First-principles data

Q: What does r²SCAN give for Mg2HgS3 in #43?
A: The magnesium phonon band centre is 258 cm-1, the mercury phonon band centre is 57 cm-1 and the sulfur phonon band centre is 238 cm-1.